Simulation summary

| crystal | symmetry | case | theory | remark | result |
|---|---|---|---|---|---|
| W₂Bi₂O₉ | Pbcn | H at an interstitial site, growth conditions most conducive to defect formation | r2SCAN with HSE06 band edges | - | energy of formation for net charge +1 with the electron chemical potential at the VBM -1.91 eV; energy of formation for net charge -1 with the electron chemical potential at the VBM 4.66 eV |
| AlBr₂ | C2/m | - | PBEsol+D4 | doubtful: it relaxed to a cell whose proportions differ from the given one's by over 8% | lowest zone-centre optic mode frequency (negative when imaginary) 29.81 1/cm |
| AlGa₃Cd₄Ag₄Te₆Se₆ | P1 | - | r2SCAN | - | rigidity modulus 16 GPa; Young's modulus E 44 GPa |
| (43̄1̄1)-oriented NiTb₇I₁₂ surface | R3̄ | - | r2SCAN | perhaps lowered by a distortion | specific surface energy 0.23 J/m2 |